Calculated properties

Formula, Space group, measured, Method, Result
Sr4As2BrCl, P2/m, -, r2SCAN+rVV10, density 4.04 g/cm³; energy above competing phases 11 meV/atom; cohesive energy 4.00 eV/atom
dimorphite (As4S3), Pnma, "density 3.57 g/cm³ (α-dimorphite, X-ray density, X-ray diffraction)", r2SCAN+D4, density 3.49 g/cm³; energy above competing phases 13 meV/atom
Zr2ReIn, P4/mmm, -, DFT (r2SCAN), density 10.20 g/cm³; states at Fermi level 0.262 per eV per atom
Al1 Mo1 Ti2, Fm-3m, -, DFT-PBEsol, volume 15.5 Å³ per atom